Computed values

Q: What does DFT (r2SCAN) give for La₂Ag₂Ti₃O₁₀ [I4/mmm, tetragonal]?
A: The electron mass (in the ab plane) is 0.44 m_e.

Task: estimate the DFT (r2SCAN) result for La₃As₂O₇Br [P4₂/mnm, tetragonal].
Answer: electron mass (in the ab plane) 1.0 m_e and electron mass (along c) 1.2 m_e

Task: estimate the r2SCAN+rVV10 result for CsBeUS4 [P21/m].
Answer: electron mass (along a) 0.92 m_e and electron mass (along b) 19 m_e

Q: What does r2SCAN+rVV10 give for C6H8AgBF4N4 [P-1]?
A: The electron mass (at 18° from the normal to the bc plane) is 1.3 m_e and the electron mass (at 18° from b) is 2.0 m_e.

Q: What does r2SCAN+rVV10 give for CuCd₂Cl₆ [C2/m, monoclinic]?
A: The electron mass (along b) is 1.5 m_e, the electron mass (at 6° from a) is 1.7 m_e and the electron mass (at 6° from the normal to the ab plane) is 18 m_e.

Q: What does DFT (r2SCAN) give for Tc₂O₂F₃ [C2/c, monoclinic]?
A: The electron mass (at 26° from c) is 3.0 m_e, the electron mass (along b) is 5.7 m_e and the electron mass (at 18° from [101]) is 6.6 m_e.

Q: What does r2SCAN+U+rVV10 give for KMgMnCl₆ [C2/c, monoclinic]?
A: The electron mass (along b) is 6.2 m_e, the electron mass (at 28° from the normal to the bc plane) is 14 m_e and the electron mass (at 3° from [10−1]) is 49 m_e.

Q: What does r2SCAN+rVV10 give for Cu(C₄H₄N₂)(SCN) [P2₁, monoclinic]?
A: The electron mass (along b) is 7.9 m_e and the electron mass (at 2° from a) is 11 m_e.

Q: What does r2SCAN+rVV10 give for ZnAl₂Te₃Se [P1, triclinic]?
A: The electron mass (along [110]) is 0.17 m_e, the electron mass (at 16° from the normal to the ab plane) is 0.24 m_e and the electron mass (at 16° from [1−10]) is 0.39 m_e.

Q: What does DFT (r2SCAN) give for Sr2LaRuO6 [P21/c]?
A: The electron mass (along b) is 0.76 m_e and the electron mass (along a) is 0.96 m_e.

Task: estimate the DFT (r2SCAN) result for CuTaF6 [I4/m].
Answer: electron mass (in the ab plane) 17 m_e and electron mass (along c) 34 m_e

Q: What does r2SCAN+rVV10 give for Rb2Cd2PdCl8 [C2/m]?
A: The electron mass (along b) is 1.1 m_e.